| Formula | Symmetry | Method | Conventional cell volume [Å³] | Number of formula units Z |
|---|---|---|---|---|
| MoIr | Pnma, orthorhombic | PET-OMAD-S (machine-learned potential) | 232.6 | 8 |